DFT results

- FeHgNpO6 in P42nm, #102: r2SCAN+U enthalpy of formation -1.8 eV atom⁻¹
- EuZnGeS4 in Fddd: HSEsol enthalpy of formation -1.1 eV atom⁻¹
- KO6SrWY in F-43m, #216: r2SCAN enthalpy of formation -3.0 eV atom⁻¹
- Cd2Be6S5Te3 in P3m1: PET-MAD-S 1.6 (machine-learned potential) enthalpy of formation -0.7 eV atom⁻¹
- BeCd3Te4 in P-43m, #215: BEEF-vdW enthalpy of formation -0.4 eV atom⁻¹
- C10H15N5O6PbS2 in P-1, #2: r2SCAN+rVV10 enthalpy of formation -0.4 eV atom⁻¹
- HfO5Sn3 in P21/c, #14: r2SCAN+rVV10 enthalpy of formation -2.2 eV atom⁻¹
- AsSSc in P-3m1, #164: r2SCAN enthalpy of formation -1.1 eV atom⁻¹
- Se3SiSn in R-3, #148: MACE-MPA-0 (machine-learned potential) enthalpy of formation -0.2 eV atom⁻¹
- BCu2InSe4 in I-4, #82: r2SCAN enthalpy of formation -0.3 eV atom⁻¹
- BaY2MgO5 in Immm: r2SCAN enthalpy of formation -3.4 eV atom⁻¹
- MoPZr in P4/nmm, #129: r2SCAN enthalpy of formation -0.7 eV atom⁻¹
- BaGaPt in P4/nmm, #129: optB88-vdW (remark: doubtful: it includes the strain energy of another functional's geometry) enthalpy of formation -0.7 eV atom⁻¹
- CeHg2 in P6/mmm, #191: r2SCAN enthalpy of formation -0.5 eV atom⁻¹
- Al2Ca2O5 in Immm, #71: MACE-MPA-0 (machine-learned potential) enthalpy of formation -2.9 eV atom⁻¹; vs expt.: Al2Ca2O5 (phase not stated): formation enthalpy -707 kcal/mol (298 K)
- CuInMn2 in F-43m, #216: PET-OMat-S (machine-learned potential) enthalpy of formation 0.2 eV atom⁻¹
- Ga2LaY in P4/mmm, #123: r2SCAN enthalpy of formation -0.6 eV atom⁻¹
- GaMn2Ti in P4/mmm, #123: r2SCAN enthalpy of formation -0.3 eV atom⁻¹
- face-centered cubic Cd, ISPIN = 1: r2SCAN enthalpy of formation 0.0 eV atom⁻¹; vs expt.: Cd (α): formation enthalpy -0.14 kcal/mol, or -0.00607 eV/atom (298 K, relative to gamma Cd)
- Mn2S6Ta9 in P-62m, #189: r2SCAN+rVV10 enthalpy of formation -0.8 eV atom⁻¹
- GeNiSiZr2 in C2/m, #12: r2SCAN+rVV10 (remark: doubtful: it includes the strain energy of another functional's geometry) enthalpy of formation -0.9 eV atom⁻¹
- F3K2 in Imma, #74: r2SCAN enthalpy of formation -2.4 eV atom⁻¹
- ordered Ge0.5Si3Sn0.5C3 in R3m, #160: PBEsol enthalpy of formation 0.1 eV atom⁻¹
- AlC2Ti3 in P63/mmc, #194: optB86b-vdW enthalpy of formation -0.8 eV atom⁻¹